DFT results

Cs4Mn3Cl10 [I4/mmm] by r²SCAN+U+rVV10 => calculated VBM–CBM gap 4.62 eV
SZO [Pnma] by HSE06 => calculated VBM–CBM gap 5.32 eV
titanium dioxide [Pna21], -1% uniaxial strain along [010] by WC => calculated VBM–CBM gap 3.33 eV [measured: unstrained TiO2 (anatase, I41/amd): band gap = 3.18 eV]
In2Sb4Se9 [P-3c1] by HSE06+D3 => calculated VBM–CBM gap 0.22 eV
ordered InP0.75Sb0.25 [Pmm2] by HSE06 => calculated VBM–CBM gap 0.57 eV
SrIr2B2 [Fddd], +4.5% biaxial strain in the (001) plane, other dimensions held by OFR2 => calculated VBM–CBM gap 0.00 eV
Tl2Mg12Zn12Te13Se13 [R3] by HSEsol => calculated VBM–CBM gap 1.19 eV
Na3GeTe3 [P21/c] by HSE06 => calculated VBM–CBM gap 2.06 eV